[OFR2] PbCd3SSe3 (Pmm2): unit cell volume = 237.0 Å³, number of atoms in the cell = 8, volume per atom = 29.63 Å³
[r²SCAN] VSi2 (Fddd): volume of the conventional unit cell = 300.1 Å³, number of formula units Z = 8
[PET-OMat-S (machine-learned potential)] InCu3S2 (C2/m): unit-cell volume (24 atoms) = 433.5 Å³, volume per atom = 18.06 Å³
[r2SCAN+rVV10] GaAtCl (C2/m): unit cell volume (Z = 4) = 419.3 Å³
[r²SCAN] Cu3AgCl4 (I-42m): cell volume V (16 atoms) = 333.8 Å³
[r²SCAN] Hf3Co2Ni2Si5 (Pmm2): unit cell volume (12 atoms) = 182.0 Å³
[r²SCAN] Bi14O20(SeO4) (P1): unit-cell volume (Z = 1) = 660.7 Å³, volume per atom = 16.94 Å³
[HSE06] Nb4W2RuCu (R-3m): unit cell volume (hexagonal axes) = 385.9 Å³, number of atoms in the cell = 24
[r²SCAN] BeCu2GeS4 (C2): unit cell volume = 274.0 Å³, number of atoms in the cell = 16
[PBEsol] Sc2Zr2Al3 (P6/mmm): unit cell volume (Z = 1) = 136.5 Å³, volume per atom = 19.50 Å³
[PBE] AlBNP (P3m1): unit cell volume = 46.55 Å³, number of formula units Z = 1
[PBEsol] cubic double perovskite barium zinc tungstate: volume of the unit cell (40 atoms) = 531.4 Å³
[SevenNet-l3i5+D3(BJ) (machine-learned potential)] NaHO (P4/nmm): conventional cell volume (6 atoms) = 60.98 Å³
[r²SCAN] ordered Al0.375Ga0.625P0.25Sb0.75 (Pm): cell volume V (16 atoms) = 429.3 Å³
[r²SCAN] Pm2InTe (Cmcm): conventional cell volume = 493.4 Å³, number of formula units Z = 4, volume per atom = 30.84 Å³
[HSEsol] Ba6SbB3S12 (P2_1/c): conventional cell volume = 2189 Å³, number of atoms in the cell = 88
[MACE-MPA-0 (machine-learned potential)] Pb2SnZr3O9 (P-3m1): cell volume = 225.3 Å³, number of formula units Z = 1
[LDA] Rb3ClBr2 (P-3m1): unit cell volume (Z = 1) = 213.4 Å³
[PBE] layered hexagonal aluminum nitride: unit cell volume = 39.83 Å³, number of formula units Z = 2
[PBEsol] Rb2Cu2STe (Amm2): conventional cell volume = 397.8 Å³, number of formula units Z = 2, volume per atom = 33.15 Å³
[N12] PdAg3Zn4 (P4/mmm): volume of the unit cell = 121.5 Å³, number of formula units Z = 1
[PBEsol] CuBS2 (P21): unit cell volume (8 atoms) = 121.3 Å³
[PBEsol] Ca8Sb4OH2 (I4/mmm): volume of the unit cell (30 atoms) = 705.7 Å³
[r²SCAN] NaLiBe3O4 (P-1): unit cell volume (36 atoms) = 282.6 Å³
[MACE-MPA-0 (machine-learned potential)] Ga3AlN3As (Amm2): unit-cell volume = 227.3 Å³, number of atoms in the cell = 16
[PBEsol] KSbTe2 (R3m): conventional cell volume (hexagonal axes) = 416.4 Å³, number of formula units Z = 3, volume per atom = 34.70 Å³
[PET-MAD-S 1.6 (machine-learned potential)] PtPd2Ga (Fmmm): unit cell volume (32 atoms) = 475.8 Å³
[r²SCAN] CaCd5Se6 (C2/m): volume of the conventional unit cell (Z = 2) = 566.1 Å³
[PET-OMat-S (machine-learned potential)] scandium niobate (P-4m2): unit cell volume (6 atoms) = 65.86 Å³
[r²SCAN] Na3AgSe2 (Ibam): volume of the unit cell (Z = 4) = 588.5 Å³
[r2SCAN+SOC] Y4AsBiSb2 (Cmmm): cell volume V (Z = 2) = 461.9 Å³
[r²SCAN] NiSn4 (P3121): cell volume V = 344.1 Å³, number of formula units Z = 3